Computed values

| compound | space group | functional | volume [Å³/atom] |
|---|---|---|---|
| MgB2C2 | Pnnm, orthorhombic | DFT-r2SCAN | 9.2 |
| Y2ON | R-3m, rhombohedral | DFT-r2SCAN | 14.2 |